| formula | space group | system | method | remark | result |
|---|---|---|---|---|---|
| NiAu2(NH3)2(CN)4 | C2/c | - | r2SCAN+rVV10 | - | NN N–H separation 1.02 Å; NN C–N separation 1.16 Å; NN Au–C separation 1.97 Å; NN Ni–N separation 2.05 Å |
| NdRh3B2 | P6/mmm, #191 | - | r²SCAN | - | K_0 216 GPa |
| BN1−xAsx (x = 0.036) | P6_3/mmc, #194 | randomly substituted solid solution | r2SCAN+rVV10 | The cell didn't keep the structure that is given, since its atoms moved up to 1.1 Å from their sites and the atoms of one kind of site moved 0.17 Å together, so its values are those of a distorted form | ΔH_mix 47.6 meV/atom; ΔH_mix/[x(1 − x)] 2.762 eV per shared site; D_calc 2.28 g/cm³; excess volume relative to Vegard's law 7.6 % |
| ZnHfSiO5 | C2/c, #15 | - | HSE06+BSE | - | refractive index n at 589 nm with electron-hole interaction 1.909 |
| Ca3YLu2Rh6 | Cmmm | - | r²SCAN | - | lowest ω_opt(Γ) (< 0 if imaginary) 78.01 1/cm |
| Cd2InSbO6 | R3, #146 | uniaxial [0001] strain of +1.5% | PBEsol | - | conduction-band effective mass 0.15 m0 |
| Rb2Hg3Te2 | C2/m | - | r2SCAN shifted to the HSE06 gap + spin-orbit coupling | - | calculated absorption edge offset above E_g 0.16 eV; absorption threshold for vertical transitions at α = 10 μm⁻¹ 1.44 eV; α at 589 nm (direct transitions only) 27 per μm; theoretical maximum power conversion efficiency of a 0.5 μm thick solar cell from direct absorption 12.7 % |
| Zr2Pt2InSb | I-42d | - | r2SCAN + spin-orbit coupling | The undoped crystal's own electrons and holes change the coefficient by 10 μV/K or more up to 10¹⁹ per cm³ at 900 K, and the second set's often at heavier doping and lower temperature too. Those values hang on the gap, and on giving electrons and holes the same relaxation time. HSE06 gives these bands a gap of 1.16 eV | 600 K thermoelectric power (TEP) without doping -56 μV/K; 900 K thermoelectric power (TEP) without doping -105 μV/K |